Task: estimate the r²SCAN + spin-orbit coupling result for AgCuIn$_2$Te$_4$ (#121) (remark: The undoped crystal's own electrons and holes change the coefficient by 10 μV/K or more up to 10¹⁸ per cm³ at 300 K, up to 10¹⁹ at 600 K and up to 10²⁰ at 900 K, and the second set's often at heavier doping and lower temperature too. Those values, of which some even have their sign reversed, hang on the gap, and on giving electrons and holes the same relaxation time. r2SCAN usually makes a gap too narrow. HSE06 gives these bands a gap of 0.52 eV).
Answer: undoped thermopower at room temperature with ∇T along a -148 uV/K, undoped thermopower at 600 K with ∇T along a -135 uV/K, undoped thermopower at 900 K with ∇T along a -122 uV/K, S$_c$ (undoped, 300 K) -143 uV/K, S$_c$ (undoped, 600 K) -118 uV/K and S$_c$ (undoped, 900 K) -103 uV/K

Task: estimate the r²SCAN shifted to the HSE06 gap result for NaZnF$_4$ (#14).
Answer: n(0) 1.97, electronic contribution to the dielectric constant 3.90, RI at 589 nm 2.61, long-wavelength Δn 0.265, refractive-index anisotropy at 589 nm 0.544 and E$_{onset}$ (direct absorption, α = 1/μm) 1.98 eV